Task: estimate the r²SCAN result for Co2NiPt7Pd2 (space group I4mm, tetragonal).
Answer: unit cell volume (24 atoms) 342.2 Å³

Task: estimate the r²SCAN result for BaIrP (space group P213, cubic).
Answer: unit cell volume (12 atoms) 274.8 Å³ and volume per atom 22.90 Å³

Q: What does GGA-PBEsol give for Al (space group Fm-3m)?
A: The unit cell volume is 64.58 Å³ and the number of atoms in the cell is 4.

Q: What does r²SCAN give for Ca6SeS4 (space group C2/m)?
A: The unit cell volume is 562.2 Å³ and the number of atoms in the cell is 22.

Q: What does r²SCAN give for LaGaC3 (space group P6/mmm, hexagonal)?
A: The unit cell volume is 149.3 Å³, the number of formula units Z is 2 and the volume per atom is 14.93 Å³.

Task: estimate the revPBE result for mohite (Cu2SnS3).
Answer: unit cell volume 508.1 Å³ and number of formula units Z 4

Q: What does r2SCAN+rVV10 give for AgAlSiTe4 (space group I-4, tetragonal)?
A: The unit cell volume (Z = 2) is 437.4 Å³.

Q: What does r²SCAN give for K-phase YSiO2N (space group C2/c)?
A: The unit cell volume is 1559 Å³ and the number of formula units Z is 24.

Task: estimate the GGA-PBEsol result for Mg2Cd2CaZnS6 (space group Cm).
Answer: unit cell volume (Z = 2) 571.8 Å³

Task: estimate the rigid-ion Morse (force field) result for ordered Mg0.5Zn0.5SiO3 (space group R3, rhombohedral).
Answer: unit cell volume (hexagonal axes) 270.9 Å³, number of atoms in the cell 30 and volume per atom 9.030 Å³

Task: estimate the PET-OMat-S (machine-learned potential) result for IrCu3 (space group R-3m, rhombohedral).
Answer: unit cell volume (hexagonal axes, Z = 3) 153.2 Å³

Q: What does r²SCAN give for Mg4Ga2N (space group I41/amd, tetragonal)?
A: The unit cell volume is 451.4 Å³ and the number of formula units Z is 4.

Task: estimate the r²SCAN result for ordered SiS0.25Se1.75 (space group C2, monoclinic).
Answer: unit cell volume 623.0 Å³ and number of atoms in the cell 24

Q: What does optB88-vdW give for ordered Ta0.5Nb0.5N (space group P-3m1, trigonal)?
A: The unit cell volume (4 atoms) is 43.92 Å³.

Task: estimate the r2SCAN+rVV10 result for MoCoPd3P5 (space group P21, monoclinic).
Answer: unit cell volume 1142 Å³ and number of atoms in the cell 80

Q: What does r²SCAN give for LaEu3Po4 (space group Pm-3m, cubic)?
A: The unit cell volume (8 atoms) is 299.2 Å³.

Task: estimate the GGA-PBEsol result for Fe2PtNi4 (space group Imm2, orthorhombic).
Answer: unit cell volume 159.9 Å³ and number of formula units Z 2

Task: estimate the r2SCAN+rVV10 result for ScNiZn3Bi4 (space group P3, trigonal).
Answer: unit cell volume 1671 Å³, number of atoms in the cell 72 and volume per atom 23.21 Å³

Q: What does PET-OMAD-S (machine-learned potential) give for W2MoSe9 (space group Cmmm, orthorhombic)?
A: The unit cell volume is 754.1 Å³ and the number of formula units Z is 2.

Q: What does SevenNet-l3i5 (machine-learned potential) give for chalcopyrite MgGeP2?
A: The unit cell volume (16 atoms) is 361.3 Å³.

Task: estimate the r²SCAN result for Sr2CdSe2F2 (space group P-4m2, tetragonal).
Answer: unit cell volume 156.0 Å³ and number of formula units Z 1

Q: What does r²SCAN give for Cs2HgPt2Se4 (space group Fmmm, orthorhombic)?
A: The unit cell volume is 1146 Å³ and the number of atoms in the cell is 36.

Q: What does r²SCAN give for L21 ScPd2In?
A: The unit cell volume is 278.9 Å³ and the number of atoms in the cell is 16.

Task: estimate the r²SCAN result for AlB2-type GdB2.
Answer: unit cell volume 37.32 Å³, number of atoms in the cell 3 and volume per atom 12.44 Å³

Task: estimate the GGA-PBEsol result for HfZrTi2N2 (space group Pm).
Answer: unit cell volume 82.39 Å³ and number of formula units Z 1

Q: What does HSE give for MgCdSSe (space group R3m)?
A: The unit cell volume (hexagonal axes) is 619.7 Å³, the number of atoms in the cell is 24 and the volume per atom is 25.82 Å³.

Task: estimate the PET-OMat-S (machine-learned potential) result for Mn5FeSn2 (space group Amm2).
Answer: unit cell volume 223.1 Å³ and number of formula units Z 2

Q: What does GGA-PBEsol give for La2ScAlO6 (space group I4/m, tetragonal)?
A: The unit cell volume is 237.0 Å³ and the number of atoms in the cell is 20.

Task: estimate the r²SCAN result for HfTiRh6 (space group P4/mmm, tetragonal).
Answer: unit cell volume 115.9 Å³ and number of formula units Z 1

Q: What does r²SCAN give for Ag4Zn2Al3 (space group C2/m)?
A: The unit cell volume (18 atoms) is 292.5 Å³.

Q: What does r2SCAN+rVV10 give for Cs2KTlBr6 (space group Fm-3m)?
A: The unit cell volume (Z = 4) is 1542 Å³.

Task: estimate the GGA-PBEsol result for Si2Te3S (space group C2).
Answer: unit cell volume 357.8 Å³ and number of atoms in the cell 12